Simulation summary

We ran PBEsol on the Bi_Cd⁰ defect (next to 6 S) in monoclinic BiCdS₂Cl in C2/m, #12 (30-atom supercell) (remark: doubtful) and found that its net spin moment of the cell is 0.500 μB and its largest spin moment on one atom is 0.099 μB.
We ran r2SCAN+rVV10 on the Pd_Rh defect in tetragonal RhK₄O₅ in I4, #79 (substitution level 1/4) and found that its net spin moment of the cell is 11 μB and its largest spin moment on one atom is 1.254 μB.
When the Pb_In defect in rhombohedral indium fluoride (InF₃) in R3̄c, #167 (-1.5% biaxial strain in the (0001) plane, 1/8 doping) is calculated with LAK, the net spin moment of the cell is 1 μB and the largest spin moment on one atom is 0.364 μB.
When the V_P⁰ defect (4-fold site) in trigonal Mg₅SrP₄ in P3̄m1, #164 (40-atom supercell) is calculated with LDA (remark: doubtful: the k-mesh, or the interpolation on it, may be too coarse), the net spin moment of the cell is 0.084 μB and the largest spin moment on one atom is 0.003 μB.
When a neutral As-on-S antisite in a sheet of SiAsS (36-atom cell) is calculated with PBEsol, the net spin moment of the cell is 1 μB and the largest spin moment on one atom is 0.266 μB.
When the Se_Ga defect in wurtzite gallium phosphide in P6₃mc, #186 (4.17% Se doping) is calculated with r²SCAN, the net spin moment of the cell is 1 μB and the largest spin moment on one atom is 0.201 μB.
We ran PBEsol on the Br_S defect in zinc blende beryllium sulfide (3.7% Br doping) (remark: doubtful) and found that its net spin moment of the cell is 0.228 μB and its largest spin moment on one atom is 0.004 μB.
We ran GAM on the V_In⁰ defect (site 1 of 2) in trigonal GaIn₄ScN₆ in P3, #143 (36-atom supercell) and found that its net spin moment of the cell is 3.001 μB and its largest spin moment on one atom is 0.585 μB.